r²SCAN predicts that MoTe2O7 in No. 14 has a cell volume V of 600.0 Å³ and a number of formula units Z of 4.
r²SCAN gives Zn2BeSeTeS in No. 8 a volume of the unit cell (Z = 4) of 517.9 Å³.
GGA-PBEsol predicts that FePt3 in No. 166 has a cell volume V (hexagonal axes) of 171.2 Å³ and a number of formula units Z of 3.
optB88-vdW gives Cd4As2Se in No. 187 a unit-cell volume of 216.8 Å³ and a number of atoms in the cell of 7.